Computed values

formula	symmetry	method	sizes of the largest moments within atomic spheres (Ni) [μB]	sizes of the largest moments within atomic spheres (V) [μB]	sizes of the largest moments within atomic spheres (O) [μB]
Ni4GeVO8	I-4m2	HSE06	1.70	0.74	0.10